Calculations on Gd$_2$Ir$_2$Be (Immm) with r2SCAN yield a ρ × λ (worst axis) of 24.8 ×10⁻¹⁶ Ω m² and a spin polarization of the current of -28 %.
With r2SCAN, we obtain for Mg$_5$Au$_4$In (P4/mmm) an imaginary part of the interband dielectric function at 0.5 eV of 77, an imaginary part of the interband dielectric function at 0.75 eV of 70, an imaginary part of the interband dielectric function at 1 eV of 45, an imaginary part of the interband dielectric function at 1.25 eV of 38, an imaginary part of the interband dielectric function at 1.5 eV of 26 and an imaginary part of the interband dielectric function at 2 eV of 8.6.
Calculations on Al on As's site in zinc-blende AlAs (F-43m) with HSE06 yield a full width at half maximum of the emission band at room temperature for hole capture at charge -1 of 0.33 eV.
Calculations on B1 MgS (300 K) with r2SCAN yield a force from third-order IFCs as % of that from second-order IFCs at classical thermal displacements of 19, a percent of heat-carrying phonon scattering due to four-phonon processes of 21 and a coherences' conductivity κ$_C$ as a percentage of total lattice thermal conductivity of 1.